AM05 predicts that TaCo2B4 (space group #71) has a volume of the unit cell of 115.8 Å³ and a number of atoms in the cell of 14.
r2SCAN meta-GGA predicts that Zr6C5O (space group #12) has a unit cell volume (Z = 2) of 310.1 Å³.
DFT (PBEsol) gives ordered CsBa0.5Sr0.5TeF (space group #99) a cell volume (8 atoms) of 252.2 Å³ and a volume per atom of 31.53 Å³.
r²SCAN+U predicts that GaVO3 (space group P63/mmc) has a conventional cell volume (10 atoms) of 103.8 Å³.
B3PW91 predicts that Li2B2ZrO6 (space group R-3m) has a volume of the unit cell (hexagonal axes) of 370.6 Å³ and a number of atoms in the cell of 33.
BLYP predicts that SrZnC2O6 (space group #148) has a conventional cell volume (hexagonal axes, Z = 3) of 373.7 Å³ and a volume per atom of 12.46 Å³.
r2SCAN meta-GGA predicts that Cr7N (space group #123) has a volume of the conventional unit cell of 107.8 Å³ and a number of atoms in the cell of 8.
r2SCAN meta-GGA gives ordered In0.6Ga0.2Al0.2Sb (space group #6) a cell volume (20 atoms) of 654.2 Å³.
DFT-LDA predicts that Al2S3 (aluminium sulfide) (space group #167) has a unit-cell volume (hexagonal axes, Z = 6) of 502.5 Å³.
r2SCAN meta-GGA gives perovskite gadolinium indate a unit cell volume (Z = 4) of 264.0 Å³.
r2SCAN meta-GGA predicts that C-type GaP3O9 (space group Cc) has a conventional cell volume of 1844 Å³ and a number of atoms in the cell of 156.
r2SCAN meta-GGA predicts that Zr2PdPt9 (space group #123) has a cell volume (Z = 1) of 191.0 Å³.